chalcopyrite CdGeAs2 (space group I-42d) by SCAN -> volume of the conventional unit cell (16 atoms) 402.6 Å³